Compound	Space group	Theory	Result
CsGdZnO3	Cmcm, orthorhombic	r2SCAN meta-GGA	net magnetic moment per formula unit 0.00 μB
Ge4O7	P21/c, monoclinic	r2SCAN meta-GGA	magnetic moment 0.00 μB/formula unit
rock-salt GaTe	Fm-3m, cubic	r2SCAN meta-GGA	net magnetic moment per formula unit 0.00 μB
IrP3O9	P-6c2	r²SCAN+rVV10	net moment 0.00 μB per formula unit
Pt2AgCd	R-3m, rhombohedral	r²SCAN+rVV10	total spin moment per formula unit 0.00 μB
LiVIr2	Fm-3m, cubic	r²SCAN+rVV10	net magnetic moment 0.00 μB per formula unit
Sr6Y2ZrN6	P-31m, trigonal	r2SCAN meta-GGA	total magnetic moment 0.00 μB per formula unit
Na3HO	P63mc, hexagonal	rev-vdW-DF2	magnetic moment 0.00 μB/formula unit